First-principles data

CuSrAs (space group P6_3/mmc), n-type conduction by r2SCAN+SOC (remark: The undoped crystal's own electrons and holes change the coefficient by 10 μV/K or more up to 10¹⁹ per cm³ at 300 K, up to 10²⁰ at 600 K and up to 10²⁰ at 900 K, and the second set's often at heavier doping and lower temperature too. Those values, of which some even have their sign reversed, hang on the gap, and on giving electrons and holes the same relaxation time. r2SCAN usually makes a gap too narrow. HSE06 gives these bands a gap of 0.49 eV) -> Seebeck coefficient (1e+18 cm⁻³ doping, 300 K) 34 μV K⁻¹, Seebeck coefficient (1e+19 cm⁻³ doping, 300 K) -184 μV K⁻¹, Seebeck coefficient (1e+20 cm⁻³ doping, 300 K) -190 μV K⁻¹, Seebeck coefficient (1e+21 cm⁻³ doping, 300 K) -55 μV K⁻¹
antiperovskite Sr3PN (space group Pm-3m), n-type conduction by r2SCAN+SOC (remark: The undoped crystal's own electrons and holes change the coefficient by 10 μV/K or more up to 10¹⁸ per cm³ at 900 K, and the second set's often at heavier doping and lower temperature too. Those values hang on the gap, and on giving electrons and holes the same relaxation time. r2SCAN usually makes a gap too narrow. HSE06 gives these bands a gap of 1.29 eV) -> Seebeck coefficient (1e+18 cm⁻³ doping, 300 K) -430 μV K⁻¹, Seebeck coefficient (1e+19 cm⁻³ doping, 300 K) -237 μV K⁻¹, Seebeck coefficient (1e+20 cm⁻³ doping, 300 K) -83 μV K⁻¹, Seebeck coefficient (1e+21 cm⁻³ doping, 300 K) -23 μV K⁻¹
half-Heusler zirconium nickel tin (space group F-43m), p-type transport by HSE06+SOC -> Seebeck coefficient (1e+18 cm⁻³ doping, 300 K) 608 μV K⁻¹, Seebeck coefficient (1e+19 cm⁻³ doping, 300 K) 410 μV K⁻¹, Seebeck coefficient (1e+20 cm⁻³ doping, 300 K) 214 μV K⁻¹, Seebeck coefficient (1e+21 cm⁻³ doping, 300 K) 59 μV K⁻¹
nevskite (BiSe) (space group P-3m1), holes by r2SCAN+SOC (remark: The undoped crystal's own electrons and holes change the coefficient by 10 μV/K or more up to 10²⁰ per cm³ at 300 K, up to 10²⁰ at 600 K and up to 10²¹ at 900 K, and the second set's often at heavier doping and lower temperature too. Those values, of which some even have their sign reversed, hang on the overlap, and on giving electrons and holes the same relaxation time. r2SCAN can close a real gap. HSE06 gives these bands no gap) -> Seebeck coefficient (1e+18 cm⁻³ doping, 300 K) -26 μV K⁻¹, Seebeck coefficient (1e+19 cm⁻³ doping, 300 K) -17 μV K⁻¹, Seebeck coefficient (1e+20 cm⁻³ doping, 300 K) 53 μV K⁻¹, Seebeck coefficient (1e+21 cm⁻³ doping, 300 K) 4 μV K⁻¹
HgBr2 (mercuric bromide) (space group P-3m1), p-type transport by r2SCAN+SOC -> Seebeck coefficient (1e+18 cm⁻³ doping, 300 K) 578 μV K⁻¹, Seebeck coefficient (1e+19 cm⁻³ doping, 300 K) 387 μV K⁻¹, Seebeck coefficient (1e+20 cm⁻³ doping, 300 K) 239 μV K⁻¹, Seebeck coefficient (1e+21 cm⁻³ doping, 300 K) 144 μV K⁻¹
CdCuAgSiSe4 (space group I-4), n-type conduction by r2SCAN+SOC (remark: The undoped crystal's own electrons and holes change the coefficient by 10 μV/K or more up to 10¹⁸ per cm³ at 900 K, and the second set's often at heavier doping and lower temperature too. Those values hang on the gap, and on giving electrons and holes the same relaxation time. r2SCAN usually makes a gap too narrow. HSE06 gives these bands a gap of 1.32 eV) -> Seebeck coefficient (1e+18 cm⁻³ doping, 300 K) -218 μV K⁻¹, Seebeck coefficient (1e+19 cm⁻³ doping, 300 K) -76 μV K⁻¹, Seebeck coefficient (1e+20 cm⁻³ doping, 300 K) -24 μV K⁻¹
SnAg2F6 (space group P4_2/mnm), n-type conduction by HSE06+SOC -> Seebeck coefficient (1e+18 cm⁻³ doping, 300 K) -407 μV K⁻¹, Seebeck coefficient (1e+19 cm⁻³ doping, 300 K) -216 μV K⁻¹, Seebeck coefficient (1e+20 cm⁻³ doping, 300 K) -70 μV K⁻¹
ZnMoTeO6 (space group P21212), electrons by HSE06+SOC -> Seebeck coefficient (1e+18 cm⁻³ doping, 300 K) -636 μV K⁻¹, Seebeck coefficient (1e+19 cm⁻³ doping, 300 K) -439 μV K⁻¹, Seebeck coefficient (1e+20 cm⁻³ doping, 300 K) -248 μV K⁻¹, Seebeck coefficient (1e+21 cm⁻³ doping, 300 K) -91 μV K⁻¹
Sr3P6O6N8 (space group P-3), p-type transport by r2SCAN+SOC -> Seebeck coefficient (1e+18 cm⁻³ doping, 300 K) 612 μV K⁻¹, Seebeck coefficient (1e+19 cm⁻³ doping, 300 K) 413 μV K⁻¹, Seebeck coefficient (1e+20 cm⁻³ doping, 300 K) 216 μV K⁻¹, Seebeck coefficient (1e+21 cm⁻³ doping, 300 K) 46 μV K⁻¹
Ti2Mg3O7 (space group Cmc2_1), n-type conduction by r2SCAN+SOC -> Seebeck coefficient (1e+18 cm⁻³ doping, 300 K) -686 μV K⁻¹, Seebeck coefficient (1e+19 cm⁻³ doping, 300 K) -488 μV K⁻¹, Seebeck coefficient (1e+20 cm⁻³ doping, 300 K) -295 μV K⁻¹, Seebeck coefficient (1e+21 cm⁻³ doping, 300 K) -136 μV K⁻¹
MgH4C4O6 (space group C2/c), n-type conduction by r2SCAN+SOC -> Seebeck coefficient (1e+18 cm⁻³ doping, 300 K) -721 μV K⁻¹, Seebeck coefficient (1e+19 cm⁻³ doping, 300 K) -522 μV K⁻¹, Seebeck coefficient (1e+20 cm⁻³ doping, 300 K) -324 μV K⁻¹, Seebeck coefficient (1e+21 cm⁻³ doping, 300 K) -126 μV K⁻¹
PdNdKO3 (space group C2/m), n-type conduction by hybrid DFT (HSE06) -> Seebeck coefficient (1e+18 cm⁻³ doping, 300 K) -622 μV K⁻¹, Seebeck coefficient (1e+19 cm⁻³ doping, 300 K) -424 μV K⁻¹, Seebeck coefficient (1e+20 cm⁻³ doping, 300 K) -228 μV K⁻¹, Seebeck coefficient (1e+21 cm⁻³ doping, 300 K) -42 μV K⁻¹